Cd4ZnSe5 (R3m) by r2SCAN+rVV10 -> bulk modulus B0 56 GPa
Ga2 Ge1 O6 Zn1 (P3̄m1) by rVV10 -> bulk modulus B0 83 GPa